Q: What does r²SCAN give for RbHgH3 in Pm-3m?
A: The unit cell volume (5 atoms) is 71.94 Å³ and the volume per atom is 14.39 Å³.

Task: estimate the r2SCAN+rVV10 result for Os₂TiSi in Fm-3m.
Answer: unit cell volume (16 atoms) 214.9 Å³